{"formula": "Co1 F6 Zn2", "sg": "Pbcn, No. 60", "xc": "r²SCAN+U+rVV10", "remark": "the magnetic order is undecided", "magnetic moment [μB per formula unit]": 3.00}
{"formula": "B2 Gd3 H3 O9", "sg": "Cc, No. 9", "xc": "DFT (r2SCAN)", "remark": "the magnetic order is undecided", "total spin moment [μB/formula unit]": 7.00}
{"formula": "Th(TeO3)2", "sg": "P21/c", "xc": "DFT (r2SCAN)", "net magnetic moment [μB per formula unit]": 0.00}
{"formula": "Cr2 Rh6 Ru1 W1", "sg": "Amm2, No. 38", "xc": "DFT (r2SCAN)", "magnetic moment per formula unit [μB]": 0.00}
{"formula": "FeInO4", "sg": "I41md", "xc": "OFR2", "net moment [μB per formula unit]": 0.00}
{"formula": "Ba1 Bi1 O6 Rh1", "sg": "P-31c, No. 163", "xc": "vdW-DF-C09", "remark": "another spin order may be lower", "net moment [μB per formula unit]": 1.99}
{"formula": "Eu1 Hf1 K1 O6 W1", "sg": "F-43m, No. 216", "xc": "PBE+U", "remark": "another spin order may be lower", "net magnetic moment [μB/formula unit]": 6.96}
{"formula": "Co1 Ga3 Mg1 O7", "sg": "Cmme, No. 67", "xc": "PBE+U", "magnetic moment [μB per formula unit]": 0.00}